First-principles data

We ran SCAN+rVV10 on C10H6As4O4 (space group #69) and found that its cell volume (96 atoms) is 1351 Å³ and its volume per atom is 14.07 Å³.
We ran r²SCAN+rVV10 on FeScSe3 (space group #67) and found that its volume of the unit cell is 466.4 Å³, its number of formula units Z is 4 and its volume per atom is 23.32 Å³.